DFT results

r²SCAN run on Y5IrCu4 in P4/mmm finished: stiffness matrix element C11 = 118 GPa, stiffness matrix element C12 = 72.6 GPa, stiffness matrix element C13 = 57.1 GPa, stiffness matrix element C33 = 130 GPa, stiffness matrix element C44 = 38.1 GPa, stiffness matrix element C66 = 37.5 GPa
r²SCAN run on La2YSn7 in Cmmm finished: stiffness matrix element C11 = 104 GPa, stiffness matrix element C12 = 37.7 GPa, stiffness matrix element C13 = 50.7 GPa, stiffness matrix element C22 = 79.4 GPa, stiffness matrix element C23 = 40.6 GPa, stiffness matrix element C33 = 89.6 GPa
r²SCAN run on Sc6In2C in Fm-3m, cubic finished: stiffness matrix element C11 = 125 GPa, stiffness matrix element C12 = 51.9 GPa, stiffness matrix element C44 = 67.9 GPa
r2SCAN+rVV10 and r2SCAN run on YAuSe2 in Pmn21, orthorhombic finished: stiffness matrix element C44 = 35.6 GPa, stiffness matrix element C55 = 12.6 GPa, stiffness matrix element C66 = 30.5 GPa
r2SCAN+rVV10 run on Ba5Ga2Se8 in Cmce, orthorhombic finished: stiffness matrix element C11 = 65.4 GPa, stiffness matrix element C12 = 28.2 GPa, stiffness matrix element C13 = 24.5 GPa, stiffness matrix element C22 = 61.6 GPa, stiffness matrix element C23 = 16.4 GPa, stiffness matrix element C33 = 68.0 GPa
r²SCAN run on Er2Mo3Si4 in P21/c, monoclinic finished: stiffness matrix element C46 = 3.1 GPa
r²SCAN run on YScRh2 in P4/mmm, tetragonal finished: stiffness matrix element C11 = 195 GPa, stiffness matrix element C12 = 86.4 GPa, stiffness matrix element C13 = 107 GPa, stiffness matrix element C33 = 192 GPa, stiffness matrix element C44 = 44.0 GPa, stiffness matrix element C66 = 43.5 GPa
r²SCAN run on CaLa5Mg6 in Cmmm, orthorhombic finished: stiffness matrix element C44 = 32.8 GPa, stiffness matrix element C55 = 33.3 GPa, stiffness matrix element C66 = 8.8 GPa